[DFT (r2SCAN)] CuGa4Ni5 (space group P4/mmm): cell volume V = 117.0 Å³, number of atoms in the cell = 10, volume per atom = 11.70 Å³
[DFT (PBE)] TaNbN2 (space group Imm2): unit cell volume (8 atoms) = 87.01 Å³
[PW91] Li2S3Sb2Se (space group Pm): unit cell volume = 183.5 Å³, number of atoms in the cell = 8
[DFT (PBEsol)] CoNiSi2 (space group Pmn2_1): cell volume (Z = 2) = 92.75 Å³
[hybrid DFT (HSE06)] BeHgS2 (space group Pmn2_1): unit cell volume (8 atoms) = 153.5 Å³, volume per atom = 19.18 Å³
[DFT (PBE)] GeO2Zn (space group Pmn2_1): volume of the unit cell = 109.7 Å³, number of formula units Z = 2, volume per atom = 13.71 Å³
[DFT (PBEsol)] NiCu7 (space group Fm-3m): conventional cell volume = 357.1 Å³, number of formula units Z = 4
[DFT (PBEsol)] AlBa2In5Mn2 (space group I4/mmm) (remark: not the ground state): unit cell volume = 506.3 Å³, number of formula units Z = 2